First-principles data

With r2SCAN+rVV10, we obtain for a-Ge32Sb37Te31 (remark: a learned potential made the glass) a density of 5.744 g/cm³, a Young's modulus of 30.411 GPa, a mean coordination of 3.117, a mean bond length of 2.739 Å and a formation energy of 0.099 eV/atom.
With DFT (r2SCAN), we obtain for Sr2Ca3Ga4 (No. 14) a field gradient Vzz (Sr) of 5.44 ×10²¹ V/m², a field gradient's asymmetry (Sr) of 0.69, a quadrupole coupling size (Sr) of 40.1 MHz and a highest NQR line (Sr) of 6.43 MHz.
Calculations on a (11-20) slab of Cu3Al2 (No. 166) with DFT (r2SCAN) yield a work function of 4.71 eV.
With r2SCAN+rVV10, we obtain for amorphous Sb17Ge15Te47S21 (remark: a learned potential made the glass) a density of 4.966 g/cm³, a Young's modulus of 18.626 GPa, a mean coordination of 2.547, a mean bond length of 2.634 Å and a formation energy of -0.057 eV/atom.
With DFT (r2SCAN), we obtain for La3Al2Si4 (No. 12) a colour CIELAB (L*) of 77, a colour CIELAB (a*) of 1, a colour CIELAB (b*) of 3 and a colour CIELAB (C*) of 3.
With hybrid DFT (HSE06), we obtain for a (10-11) slab of SrCd2Sb2 (No. 164) (outermost layer Cd, subsurface Sb, from the bulk band edges) a surface electron affinity of 3.29 eV.
With DFT (r2SCAN), we obtain for La2Fe2Al (No. 127) a permittivity at 633 nm (ε1) of -5.4 and a permittivity at 633 nm (ε2) of 22.
With DFT (PBEsol), we obtain for RbIBr2 (R-3m) a volume of 53.1 Å³ per atom.
Calculations on WTaAl2 (Cmmm) with RPA@r2SCAN yield a formation energy of -0.06 eV per atom.
With DFT (r2SCAN), we obtain for Rh2ZnSn2 (No. 127) a width of hyperbolic range of 0.00 eV and a mean interband ε2 from 800 to 2500 nm of 29.
With DFT (r2SCAN), we obtain for RaB2C2 (No. 140) an electron density of states mass of 0.98 m_e, an effective density of conduction states at 300 K of 2.4e+19 per cm³, a distance to the next conduction band of 1.01 eV, a hole mass of 0.45 m_e, a hole density of states mass of 1.6 m_e and an effective density of valence states at 300 K of 4.9e+19 per cm³.
Calculations on O 1s core-level photoemission in ordered Mg0.75Zn0.25O (No. 8) with hybrid DFT (HSE06) yield a binding energy from the valence band top of 526.67 eV.
With HSEsol, we obtain for BeGaNS (No. 160) a formation energy of -0.89 eV per atom.
With LDA (VWN), we obtain for TiNiPb (No. 216) (constrained to the TiPtPb lattice) a magnetic moment of 0.00 μB per atom.
With r2SCAN+rVV10, we obtain for C6H10CuN2O6S (No. 2) a field gradient Vzz (Cu) of -16.9 ×10²¹ V/m², a field gradient's asymmetry (Cu) of 0.01, a quadrupole coupling size (Cu) of 89.8 MHz, a highest NQR line (Cu) of 44.9 MHz, a field gradient Vzz (S) of -23.1 ×10²¹ V/m² and a field gradient's asymmetry (S) of 0.80.
Calculations on CaY2Ge2 (No. 127) with DFT (r2SCAN) yield a shear modulus of 50.1 GPa, a Young's modulus of 120 GPa, a Poisson ratio of 0.20, a density of 4.88 g/cm³, a hydrostatic bulk modulus of 67.3 GPa and a universal anisotropy index of 0.18.
With DFT (r2SCAN), we obtain for ZnGaPS (No. 160) a density of 4.12 g/cm³, an energy above competing phases of 25 meV/atom and a cohesive energy of 3.39 eV/atom.
Calculations on PdNb2S4Se2 (No. 12) (ε_[010] = +1%, uniaxial) with rVV10 yield a lowest optical phonon at the zone centre (negative if imaginary) of 72.67 cm⁻¹.
Calculations on ScZr2Bi (No. 63) with DFT (r2SCAN) yield an elastic constant (C11) of 111 GPa, an elastic constant (C12) of 48.9 GPa, an elastic constant (C13) of 71.7 GPa, an elastic constant (C22) of 161 GPa, an elastic constant (C23) of 50.7 GPa and an elastic constant (C33) of 111 GPa.
With DFT (r2SCAN), we obtain for Cu3MnS4 (P-43m) a bulk modulus of 44 GPa.
Calculations on MgSn6O12 (No. 148) with r2SCAN, for the best-conducting or the mean polarisation yield an energy of the lowest plasmon for the best-conducting or the mean polarisation of 1.83 eV.
Calculations on Ba2GdCmO6 (No. 225) with DFT (r2SCAN) yield a quadrupole coupling size (Gd) of 181 MHz, a highest NQR line (Gd) of 90.6 MHz, a field gradient Vzz (O) of 4.74 ×10²¹ V/m², a field gradient's asymmetry (O) of 0.00, a quadrupole coupling size (O) of 2.93 MHz and a highest NQR line (O) of 0.880 MHz.
Calculations on Be4Si2O7(OH)2 (No. 36) with PBE0 yield a theoretical band gap of 8.50 eV.
With DFT (r2SCAN), we obtain for Sm2AlGe6 (No. 12) a states at the Fermi level per eV per atom of its element (Sm 5d) of 0.40, a states at the Fermi level per eV per atom of its element (Al 3p) of 0.065, a states at the Fermi level per eV per atom of its element (Ge 4s) of 0.043 and a states at the Fermi level per eV per atom of its element (Ge 4p) of 0.15.